Simulation summary

According to r2SCAN, hexagonal CaZnPb in P63mc has a Fermi-level density of states of 0.10 per eV per atom.